Task: estimate the r²SCAN+U result for orthorhombic perovskite terbium orthoferrite.
Answer: Tb 5d orbital occupancy per atom 1.2, centre of gravity of the occupied Tb 5d states with respect to the top of the valence band -3.11 eV, Fe 3d orbital occupancy per atom 5.7, centre of gravity of the occupied Fe 3d states with respect to the top of the valence band -5.45 eV, O 2p orbital occupancy per atom 5.0 and centre of gravity of the occupied O 2p states with respect to the top of the valence band -2.50 eV

Q: What does r²SCAN give for RuP3 (space group P-1, No. 2)?
A: The Ru 4d orbital occupancy per atom is 7.4, the centre of gravity of the occupied Ru 4d states with respect to the top of the valence band is -2.57 eV, the P 3p orbital occupancy per atom is 3.3 and the centre of gravity of the occupied P 3p states with respect to the top of the valence band is -4.22 eV.

Q: What does r²SCAN give for Zr3MnSe6 (space group R-3, No. 148)?
A: The Mn 3d orbital occupancy per atom is 5.4, the mean energy of the filled manganese 3d states measured from the Fermi level is -3.62 eV, the Zr 4d orbital occupancy per atom is 2.8, the Se 4p orbital occupancy per atom is 4.6 and the mean energy of the filled selenium 4p states measured from the Fermi level is -3.83 eV.

Task: estimate the r²SCAN result for Zn5Ag7Sr (space group Imm2, No. 44).
Answer: Ag 4d orbital occupancy per atom 9.9, mean energy of the filled silver 4d states measured from the Fermi level -5.07 eV, Zn 3d orbital occupancy per atom 10 and mean energy of the filled zinc 3d states measured from the Fermi level -7.68 eV

Q: What does r²SCAN give for Zn17ZrY (space group R3m, No. 160)?
A: The Y 4d orbital occupancy per atom is 3.1, the mean energy of the filled yttrium 4d states measured from the Fermi level is -2.28 eV, the Zr 4d orbital occupancy per atom is 3.8, the mean energy of the filled zirconium 4d states measured from the Fermi level is -1.93 eV, the Zn 3d orbital occupancy per atom is 10 and the mean energy of the filled zinc 3d states measured from the Fermi level is -7.93 eV.

Task: estimate the r²SCAN result for Ga2CuRu (space group P4/mmm, No. 123).
Answer: Ga 4p orbital occupancy per atom 2.2 and mean energy of the filled gallium 4p states measured from the Fermi level -4.42 eV

Task: estimate the r²SCAN result for Sn6Rh7Hf4 (space group Im-3m, No. 229).
Answer: Sn 5p orbital occupancy per atom 2.8 and mean energy of the filled tin 5p states measured from the Fermi level -3.94 eV

Task: estimate the r²SCAN+rVV10 result for Ba7PS5 (space group Cmcm, No. 63).
Answer: Ba 5p orbital occupancy per atom 6.0, mean energy of the filled barium 5p states measured from the Fermi level -14.20 eV, P 3p orbital occupancy per atom 4.9, mean energy of the filled phosphorus 3p states measured from the Fermi level -1.78 eV, S 3p orbital occupancy per atom 5.5 and mean energy of the filled sulfur 3p states measured from the Fermi level -3.50 eV

Q: What does r²SCAN give for AlLa3Ge2 (space group Pnma, No. 62)?
A: The La 5d orbital occupancy per atom is 2.1, the mean energy of the filled lanthanum 5d states measured from the Fermi level is -1.59 eV, the La 4f orbital occupancy per atom is 0.1, the mean energy of the filled lanthanum 4f states measured from the Fermi level is -1.33 eV, the Al 3p orbital occupancy per atom is 2.0 and the mean energy of the filled aluminum 3p states measured from the Fermi level is -2.90 eV.

Q: What does r²SCAN give for AuPd5Te (space group P4/mmm, No. 123)?
A: The Pd 4d orbital occupancy per atom is 9.3, the mean energy of the filled palladium 4d states measured from the Fermi level is -2.54 eV, the Au 5d orbital occupancy per atom is 9.7, the mean energy of the filled gold 5d states measured from the Fermi level is -3.77 eV, the Te 5s orbital occupancy per atom is 1.7 and the mean energy of the filled tellurium 5s states measured from the Fermi level is -12.82 eV.

Task: estimate the r²SCAN result for ordered Zr0.75Ti0.25Rh (space group P4/mmm, No. 123).
Answer: Zr 4d orbital occupancy per atom 2.9, mean energy of the filled zirconium 4d states measured from the Fermi level -2.73 eV, Ti 3d orbital occupancy per atom 2.7, mean energy of the filled titanium 3d states measured from the Fermi level -2.84 eV, Rh 4d orbital occupancy per atom 8.3 and mean energy of the filled rhodium 4d states measured from the Fermi level -3.24 eV

Q: What does r²SCAN+U give for weberite-type InNiNa2F7 (space group Pnma, No. 62)?
A: The F 2p orbital occupancy per atom is 5.7 and the centre of gravity of the occupied F 2p states with respect to the top of the valence band is -2.68 eV.

Q: What does r²SCAN give for RuNiMg2Ge2 (space group Ibam, No. 72)?
A: The Ge 4p orbital occupancy per atom is 3.5 and the mean energy of the filled germanium 4p states measured from the Fermi level is -3.48 eV.

Task: estimate the r²SCAN result for Pd2LuSi2 (space group I4/mmm, No. 139).
Answer: Lu 5d orbital occupancy per atom 2.1, mean energy of the filled lutetium 5d states measured from the Fermi level -2.99 eV, Lu 4f orbital occupancy per atom 14, mean energy of the filled lutetium 4f states measured from the Fermi level -5.22 eV, Pd 4d orbital occupancy per atom 9.3 and mean energy of the filled palladium 4d states measured from the Fermi level -4.08 eV

Q: What does r²SCAN give for Pd6Ba2SiB (space group R-3m, No. 166)?
A: The Ba 5p orbital occupancy per atom is 6.0, the mean energy of the filled barium 5p states measured from the Fermi level is -13.41 eV, the Pd 4d orbital occupancy per atom is 9.4, the mean energy of the filled palladium 4d states measured from the Fermi level is -3.15 eV, the Si 3p orbital occupancy per atom is 3.1 and the mean energy of the filled silicon 3p states measured from the Fermi level is -3.22 eV.

Task: estimate the r²SCAN result for Na2Y(CO3)F3 (space group Pbca).
Answer: Y 4d orbital occupancy per atom 1.0, centre of gravity of the occupied Y 4d states with respect to the top of the valence band -3.71 eV, C 2p orbital occupancy per atom 1.4, centre of gravity of the occupied C 2p states with respect to the top of the valence band -5.62 eV, O 2p orbital occupancy per atom 4.8 and centre of gravity of the occupied O 2p states with respect to the top of the valence band -2.72 eV